| compound | symmetry | theory | electronic heat capacity coefficient [mJ/(mol K²)] |
|---|---|---|---|
| monoclinic Ni4Fe2SeS3 | #8 | PBEsol+DMFT | 16.94 |
| B2 RuTi | - | PBEsol+DMFT | 1.318 |